Calculated properties

According to r2SCAN+U, Ni3 O16 P4 V1 [Pm, #6] has a unit cell volume (24 atoms) of 263.3 Å³ and a volume per atom of 10.97 Å³.
At the r2SCAN level, Ti3NbC2N2 [R-3m] shows a volume of the conventional unit cell (hexagonal axes, 24 atoms) of 242.6 Å³.